Computed values

DFT (PBEsol) gives CaPtAl2 [R3m] a formation energy of -0.8 eV per atom.
r2SCAN meta-GGA predicts that RbOsO4F [C2/m] has an electrons per atom (filled shells, F 2p) of 5.7 and a band centre from the valence band top (filled shells, F 2p) of -0.80 eV.
HSE06 hybrid DFT gives CaW2O6 [P1] a sizes of the largest moments within atomic spheres (W) of 0.28 μB.
r2SCAN meta-GGA predicts that YMgZn11 [C2/m] has an elastic constant (C44) of 77.7 GPa, an elastic constant (C55) of 65.6 GPa, an elastic constant (C66) of 62.4 GPa, an elastic constant (C15) of 0.5 GPa, an elastic constant (C25) of -4.1 GPa and an elastic constant (C35) of 0.3 GPa.
r2SCAN meta-GGA predicts that Ba4Cu3Al [Pmm2] has a plasma frequency of 2.38 eV, a rms Fermi velocity of 2.76 ×10⁵ m/s, a resistivity times mean free path of 26.2 ×10⁻¹⁶ Ω m², a lowest plasma frequency of 1.81 eV, a highest plasma frequency of 2.78 eV and a resistivity times mean free path along best axis of 20.0 ×10⁻¹⁶ Ω m².
r2SCAN meta-GGA gives Hf3N [R-3c] a plasma frequency of 2.98 eV, a rms Fermi velocity of 3.00 ×10⁵ m/s, a resistivity times mean free path of 17.6 ×10⁻¹⁶ Ω m², a lowest plasma frequency of 2.57 eV, a highest plasma frequency of 3.66 eV and a resistivity times mean free path along best axis of 12.5 ×10⁻¹⁶ Ω m².
r2SCAN meta-GGA predicts that KAgCdS2 [P2/c] has a volume of 26 Å³ per atom.
DFT (PBEsol) predicts that NaAgCdGeSe4 [I-4] (+1% [100] uniaxial strain) (remark: without LO-TO splitting) has a highest zone-center phonon frequency of 270 cm⁻¹.
r2SCAN+D3(BJ) predicts that a sheet of BiSbSe2Te [R3m] (1 layer) has a surface electron affinity of 4.7 eV.
r2SCAN meta-GGA predicts that Eu2Co(SO4)2(TeO3)2 [P-1] has a site moments (Eu) of 6.35 μB.
HSE06 hybrid DFT gives N on S's site in Y2S3 [Pnma] (site 4c at 0.12 0.25 0.94) a transition level above valence band (+1/-1) of 1.01 eV and a transition level below conduction band (+1/-1) of 0.44 eV.
r2SCAN meta-GGA gives Hf5In [P4/mmm] a density of 12.60 g/cm³, a mean distance to the nearest neighbour of 3.055 Å, a lattice constant a of 3.679 Å, a lattice constant c of 9.805 Å and a mean distance from the Hf site to its 14 nearest neighbours of 3.269 Å.